First-principles data

Compound; Symmetry; Case; Method; Result
orthorhombic Rb2AgTaS4; Fddd, no. 70; -; r2SCAN+rVV10; "shear modulus 10 GPa; Young's modulus 25 GPa"
triclinic Li6Nb2O7; P-1, no. 2; -; HSE06 + spin-orbit coupling; "undoped conductivity over relaxation time (best conducting, 900 K) 0.0089 ×10¹⁸ per Ω m s; undoped conductivity over relaxation time (second, 900 K) 0.0028 ×10¹⁸ per Ω m s; undoped conductivity over relaxation time (third, 900 K) 0.0019 ×10¹⁸ per Ω m s"
orthorhombic Ba2BN2F; Pnma, no. 62; mobile electrons; HSE06 + spin-orbit coupling; "Seebeck coefficient at 900 K (doping 1e+18 per cm³) -716 μV/K; Seebeck coefficient at 900 K (doping 1e+19 per cm³) -518 μV/K; Seebeck coefficient at 900 K (doping 1e+20 per cm³) -323 μV/K; Seebeck coefficient at 900 K (doping 1e+21 per cm³) -142 μV/K"
LiAg2PaS4; P2/m; -; r²SCAN; "energy above hull 22 meV/atom; cohesive energy 4.30 eV/atom; density 5.98 g/cm³; formation energy with spin-orbit coupling -1.116 eV/atom"
rhombohedral Ti2AlN; R3m, no. 160; -; r²SCAN; "interband ε2 (0.5 eV) 22; interband ε2 (0.75 eV) 21; interband ε2 (1 eV) 26; interband ε2 (1.25 eV) 24; interband ε2 (1.5 eV) 24; interband ε2 (2 eV) 17"
orthorhombic Rb2Te2; Pbam, no. 55; -; r2SCAN+rVV10; "mean Bader charge (Rb) 0.77 e; mean Bader charge (Te) -0.77 e"
KAmO2(CO3); P63/mmc; -; r²SCAN; "nearest neighbours (C–O) 1.29 Å; nearest neighbours (Am–O) 1.80 Å; nearest neighbours (K–O) 2.97 Å"
ThNiSn; F-43m; (111) surface, ending in Th over Ni, from the bulk band edges; HSE06; surface electron affinity 2.26 eV